Computed values

Q: What does r2SCAN+U give for molybdenum(III) fluoride (space group Pm-3m, cubic)?
A: The unit cell volume is 69.44 Å³, the number of formula units Z is 1 and the volume per atom is 17.36 Å³.

Q: What does r2SCAN meta-GGA give for NaCaO2 (space group P4/mmm, tetragonal)?
A: The unit cell volume (Z = 1) is 53.87 Å³.

Q: What does DFT-LDA give for chalcopyrite beryllium silicon nitride?
A: The unit cell volume is 130.9 Å³ and the number of formula units Z is 4.

Q: What does PET-OMAD-S (machine-learned potential) give for Al3In3Zr2 (space group P-4m2, tetragonal)?
A: The unit cell volume (8 atoms) is 154.4 Å³.

Q: What does rVV10 give for AsSBr (space group P-1, triclinic)?
A: The unit cell volume (Z = 2) is 155.2 Å³.

Task: estimate the rev-vdW-DF2 result for AlBSb2 (space group C2/m, monoclinic).
Answer: unit cell volume 353.3 Å³ and number of atoms in the cell 16

Q: What does r2SCAN meta-GGA give for HfZrAl2 (space group P4/mmm)?
A: The unit cell volume (4 atoms) is 75.64 Å³.

Q: What does DFT (PBEsol) give for BaPbZrNbO6 (space group I4/mmm)?
A: The unit cell volume is 555.7 Å³ and the number of atoms in the cell is 40.

Task: estimate the PET-OMAD-S (machine-learned potential) result for dilithium oxide (space group Fm-3m, cubic).
Answer: unit cell volume (12 atoms) 96.03 Å³ and volume per atom 8.002 Å³

Q: What does HSE06 hybrid DFT give for ZnGeSe (space group P3m1)?
A: The unit cell volume is 59.37 Å³ and the number of atoms in the cell is 3.

Task: estimate the DFT (PBEsol) result for IrLiRb2H6 (space group P-3m1, trigonal).
Answer: unit cell volume (10 atoms) 149.5 Å³

Task: estimate the r2SCAN meta-GGA result for TiVSi (space group F-43m, cubic) (remark: doubtful).
Answer: unit cell volume (Z = 4) 218.1 Å³

Task: estimate the DFT (PBEsol) result for InAlHgS2Te2 (space group C2, monoclinic).
Answer: unit cell volume 400.5 Å³ and number of atoms in the cell 14

Task: estimate the r2SCAN meta-GGA result for AlAuS2 (space group R3m, rhombohedral).
Answer: unit cell volume (hexagonal axes, Z = 3) 219.1 Å³

Task: estimate the PBE+D3(BJ) result for Ga3InTe4 (space group P3m1, trigonal).
Answer: unit cell volume 248.4 Å³ and number of atoms in the cell 8

Task: estimate the r2SCAN meta-GGA result for Zr3Ta6C7 (space group P-31m).
Answer: unit cell volume (Z = 1) 207.2 Å³

Q: What does r2SCAN meta-GGA give for Nb4B2SnS (space group P-6m2, hexagonal)?
A: The unit cell volume is 122.7 Å³, the number of formula units Z is 1 and the volume per atom is 15.34 Å³.

Q: What does r2SCAN meta-GGA give for CoThH4 (space group P21/m, monoclinic)?
A: The unit cell volume is 112.0 Å³ and the number of formula units Z is 2.

Q: What does r2SCAN+rVV10 give for SnCuCsS3 (space group P2221, orthorhombic)?
A: The unit cell volume (12 atoms) is 299.2 Å³ and the volume per atom is 24.93 Å³.

Task: estimate the Stillinger-Weber (force field) result for HgCd3Se4 (space group P3m1, trigonal).
Answer: unit cell volume 222.3 Å³ and number of formula units Z 1

Q: What does r2SCAN meta-GGA give for antifluorite dirubidium sulfide (space group Fm-3m, cubic)?
A: The unit cell volume (12 atoms) is 469.1 Å³ and the volume per atom is 39.09 Å³.

Q: What does DFT (PBE) give for ScTlS2 (space group P63/mmc, hexagonal)?
A: The unit cell volume (8 atoms) is 188.2 Å³.

Task: estimate the r2SCAN meta-GGA result for In4Rh2LaBa (space group Amm2, orthorhombic).
Answer: unit cell volume (16 atoms) 389.0 Å³

Task: estimate the r2SCAN meta-GGA result for lutetium orthoaluminate (space group R3m, rhombohedral).
Answer: unit cell volume (hexagonal axes) 149.9 Å³ and number of formula units Z 3

Task: estimate the r2SCAN meta-GGA result for MnCu2O3 (space group Ama2, orthorhombic).
Answer: unit cell volume 267.1 Å³, number of formula units Z 4 and volume per atom 11.13 Å³

Task: estimate the r2SCAN+rVV10 result for La4Se3 (space group R-3m, rhombohedral).
Answer: unit cell volume (hexagonal axes, 21 atoms) 652.6 Å³ and volume per atom 31.08 Å³

Q: What does r2SCAN+U give for V4Ag3O12 (space group P2/c, monoclinic)?
A: The unit cell volume is 551.0 Å³ and the number of atoms in the cell is 38.

Task: estimate the r2SCAN meta-GGA result for CuTi5 (space group Cmmm, orthorhombic).
Answer: unit cell volume (Z = 2) 194.0 Å³

Q: What does r2SCAN meta-GGA give for TaVAl6 (space group Cmmm)?
A: The unit cell volume (48 atoms) is 722.8 Å³.

Q: What does rVV10 give for r-BN (space group R3m)?
A: The unit cell volume (hexagonal axes) is 54.50 Å³, the number of formula units Z is 3 and the volume per atom is 9.084 Å³.

Task: estimate the DFT-LDA result for AlBN2 (space group P3m1, trigonal).
Answer: unit cell volume 32.10 Å³ and number of formula units Z 1

Task: estimate the rev-vdW-DF2 result for YbP (space group Fm-3m).
Answer: unit cell volume (Z = 4) 173.5 Å³